First-principles data

Formula & Symmetry & Method & Net magnetic moment [μB/formula unit] \\
\hline
Zn$_{9}$Co$_{4}$ & I$\bar{4}$3m & r2SCAN meta-GGA & 6.36 \\